crystal, symmetry, method, calculated G₀W₀ quasiparticle band gap [eV]
KNa2In(PO4)2, P-3, G0W0@r2SCAN, 7.27
BeSnAsP, Cc, G0W0@r2SCAN, 1.58
NbO(AsO4), P4/n, G0W0@r2SCAN, 5.35
NaGaSi2O6, C2/c, G0W0@r2SCAN, 7.99